Ca6Ir2Ag [Immm] by DFT-r2SCAN -> DOS at E_F with SOC 0.53 per eV per atom
La3Pt3Si7 [Amm2, no. 38] by DFT-r2SCAN -> DOS at E_F with SOC 0.34 per eV per atom, spin-orbit-corrected cohesive energy E_coh 5.59 eV per atom
HgTlPbAs [P3m1] by r2SCAN+rVV10 -> DOS at E_F with SOC 0.36 per eV per atom
Ni3PtSe8 [R-3m, no. 166] by r2SCAN+rVV10 -> DOS at E_F with SOC 0.30 per eV per atom
Ba3SnAs3 [Pnma, no. 62] by r2SCAN+rVV10 -> DOS at E_F with SOC 0.07 per eV per atom
ThHfCo2H6 [R-3m, no. 166] by DFT-r2SCAN -> DOS at E_F with SOC 0.07 per eV per atom
Pd4SbAs [Cmc21] by DFT-r2SCAN -> DOS at E_F with SOC 0.27 per eV per atom
Ni5RhPt6 [Immm, no. 71] by DFT-r2SCAN -> DOS at E_F with SOC 0.92 per eV per atom, spin-orbit-corrected cohesive energy E_coh 5.02 eV per atom
Mg4Pt15In [P4/mmm, no. 123] by DFT-r2SCAN -> DOS at E_F with SOC 0.94 per eV per atom
Na3Mn3TaSe8 [R-3m, no. 166] by DFT-r2SCAN -> DOS at E_F with SOC 0.33 per eV per atom
Sc2Pt7Al12 [P-6, no. 174] by DFT-r2SCAN -> DOS at E_F with SOC 0.33 per eV per atom, spin-orbit-corrected cohesive energy E_coh 5.11 eV per atom
Hf5Rh3 [P4/mmm, no. 123] by DFT-r2SCAN -> DOS at E_F with SOC 0.67 per eV per atom, spin-orbit-corrected cohesive energy E_coh 6.45 eV per atom
Sc3IrGa2Al3 [P-62m] by DFT-r2SCAN -> DOS at E_F with SOC 0.32 per eV per atom
La2ScPd3Sn4 [P-4m2, no. 115] by DFT-r2SCAN -> DOS at E_F with SOC 0.40 per eV per atom
MgHfRhIr [F-43m] by DFT-r2SCAN -> DOS at E_F with SOC 0.11 per eV per atom, spin-orbit-corrected cohesive energy E_coh 5.76 eV per atom
W7Mo [Im-3m, no. 229] by DFT-r2SCAN -> DOS at E_F with SOC 0.39 per eV per atom